Simulation summary

We ran PBE+D3(BJ) on SnSSe (P21/m) and found that its cell volume (Z = 2) is 143.9 Å³.
We ran MACE-MPA-0+D3(BJ) (machine-learned potential) on ordered Ge0.25Si0.75O2 (C2) and found that its cell volume is 342.0 Å³ and its number of atoms in the cell is 24.
When Cu2GeSe3 (Cm) is calculated with GGA-PBEsol (remark: doubtful: it relaxed to a cell whose proportions differ from the given one's by over 8%), the cell volume (12 atoms) is 255.6 Å³.
We ran r²SCAN+U+rVV10 on Ag3MnBr8 (C2/m) and found that its cell volume is 649.7 Å³ and its number of atoms in the cell is 24.
We ran PET-OMAD-S (machine-learned potential) on NaLi2SeCl (I4mm) and found that its cell volume (Z = 2) is 219.9 Å³.
We ran WC on AuNiB (Pmn21) and found that its cell volume is 70.98 Å³ and its number of formula units Z is 2.
When LiNpSb2O8 (Cmmm) is calculated with r²SCAN, the cell volume is 301.2 Å³ and the number of formula units Z is 2.
When Ti2PdSi2 (Immm) is calculated with HSE, the cell volume (Z = 2) is 147.9 Å³ and the volume per atom is 14.79 Å³.
We ran GGA-PBE on CdNiCl4 (I-4) and found that its cell volume (Z = 2) is 353.3 Å³.
When TaAl3 (Pm-3m) is calculated with EAM (force field), the cell volume (4 atoms) is 65.89 Å³.
When Ta2Cu (I4/mmm) is calculated with GGA-PBEsol, the cell volume is 93.98 Å³ and the number of formula units Z is 2.
We ran WC on Y6AlSnC2 (Fm-3m) and found that its cell volume is 903.2 Å³ and its number of atoms in the cell is 40.
When Y8PTe4S3 (R-3m) is calculated with r²SCAN+rVV10, the cell volume (hexagonal axes, Z = 3) is 1200 Å³.
When Ti4IrPt3Ge4 (P-43m) is calculated with GGA-PBEsol, the cell volume is 206.7 Å³, the number of formula units Z is 1 and the volume per atom is 17.22 Å³.
When Al4N3P (Pm) is calculated with DFT-LDA, the cell volume (Z = 1) is 97.28 Å³.
When Y4SeO2 (R-3m) is calculated with r²SCAN, the cell volume (hexagonal axes, Z = 3) is 411.7 Å³.